With DFT (LDA), we obtain for Mg2ZrGeO6 (R3) a unit cell volume (hexagonal axes) of 307.6 Å³ and a number of atoms in the cell of 30. Calculations on SrSnSSe (P4/mmm) with r2SCAN0 yield a cell volume of 110.0 Å³ and a number of formula units Z of 1. With DFT-PBE, we obtain for tetragonal BaTiO3 (P4mm) a volume of the conventional unit cell (Z = 1) of 67.05 Å³. Calculations on LaIrAl4 (Pmma) with DFT (r2SCAN) yield a unit cell volume of 230.9 Å³, a number of formula units Z of 2 and a volume per atom of 19.24 Å³.